PET-OMat-S (machine-learned potential) run on B2 CoAl (space group Pm-3m) finished: volume of the unit cell (2 atoms) = 23.18 Å³
PBEsol run on orthorhombic Sc₂AlInN₄ (space group #25) finished: volume of the unit cell = 87.33 Å³, number of formula units Z = 1, volume per atom = 10.92 Å³
PET-OMat-S (machine-learned potential) run on tetragonal BaAgAl₃ (space group #107) finished: volume of the unit cell (10 atoms) = 238.3 Å³
r2SCAN run on monoclinic Ga₂Al₃PSb₄ (space group #5) finished: volume of the unit cell = 546.6 Å³, number of formula units Z = 2, volume per atom = 27.33 Å³
r2SCAN run on orthorhombic CaGaO(BO₃) (space group #37) finished: volume of the unit cell = 752.1 Å³, number of atoms in the cell = 56
PET-OMat-S (machine-learned potential) run on hexagonal Ca₃BSbO₃ (space group #194) finished: volume of the unit cell = 298.8 Å³, number of formula units Z = 2
PBEsol run on orthorhombic ordered Sr₀.₅Ca₀.₅Ag (space group #38) finished: volume of the unit cell = 224.4 Å³, number of atoms in the cell = 8
EAM (force field) run on tetragonal PtPd₄Ag₄ (space group #139) finished: volume of the unit cell = 280.0 Å³, number of formula units Z = 2, volume per atom = 15.56 Å³
PBE run on trigonal SbBP₂ (space group #156) finished: volume of the unit cell (4 atoms) = 79.18 Å³
r2SCAN run on LaRuAl11 (space group C2/m) finished: volume of the unit cell = 444.1 Å³, number of formula units Z = 2
WC run on rhombohedral Ga₅P₃Sb₂ (space group #160) finished: volume of the unit cell (hexagonal axes) = 715.3 Å³, number of formula units Z = 3, volume per atom = 23.84 Å³
r²SCAN+rVV10 run on trigonal Cs₂LiRhCl₆ (space group #164) finished: volume of the unit cell (Z = 1) = 260.4 Å³, volume per atom = 26.04 Å³
HSE06 run on cubic Cs₂TlSbTe₃ (space group #198) finished: volume of the unit cell (28 atoms) = 1295 Å³, volume per atom = 46.24 Å³
r2SCAN run on orthorhombic La₂CuGe₃ (space group #25) finished: volume of the unit cell (6 atoms) = 136.1 Å³
SevenNet-0 (machine-learned potential) run on TiPdSi (space group P4/nmm) finished: volume of the unit cell (Z = 2) = 92.63 Å³, volume per atom = 15.44 Å³
vdW-DF3-opt1 run on hexagonal close-packed ruthenium finished: volume of the unit cell (2 atoms) = 26.91 Å³